{"compound": "InI2", "space_group": "Pnna", "method": "r2SCAN and r2SCAN+rVV10", "electronic part of the relative permittivity (ε_el)": 4.98, "ε_ionic": 9.17, "refractive index": 2.23, "birefringence": 0.093, "normal-incidence reflectance below the band gap": 0.145, "electronic polarizability α_e [Å³ per formula unit]": 17.2}
{"compound": "In4S2Te3Se", "space_group": "P1", "method": "r2SCAN", "frequency of the lowest Γ-point optical mode (negative values denote imaginary frequencies) [1/cm]": 34.10}